Calculated properties

Li₄Pt₃Si (#155); DFT-r2SCAN; compression modulus 96 GPa
ScPd₂Zn (#225); DFT-r2SCAN; compression modulus 136 GPa
δ-Er₂S₃ (#11); DFT-r2SCAN; compression modulus 75 GPa
AuAg₂Zn (#119); DFT-PBEsol; compression modulus 131 GPa